Simulation summary

Calculations on a Mg dopant on an Y site (MgY) in cubic pyrochlore Ge$_{2}$O$_{7}$Y$_{2}$ (optimal growth conditions for forming the defect) with r²SCAN with HSE06 band edges (remark: further charges may be stable) yield a defect formation enthalpy with the Fermi energy at midgap of 0.12 eV.
With r²SCAN+SOC, we obtain for neutral Sn on the Ti site (SnTi) (site 2 of 2) in orthorhombic NbSnTi$_{2}$ (space group Ama2, no. 40) (calculated in a cell of 32 atoms) a density of states within about 0.4 eV of the Fermi energy of 1.111 states/eV per atom.
Calculations on orthorhombic ITe$_{2}$W (space group Pmmn, no. 59) with r²SCAN+rVV10 yield a DOS at the Fermi level (SOC included) of 0.38 per eV per atom.
With r²SCAN+rVV10, we obtain for the orthorhombic ScSi(001)/hexagonal Ru$_{7}$B$_{3}$(0001) interface a work of separation (WoS) of 4.06 J/m^2, a shortest interatomic distance across the interface of 2.33 Å and a work function difference (ScSi minus Ru$_{7}$B$_{3}$) of -1.06 eV.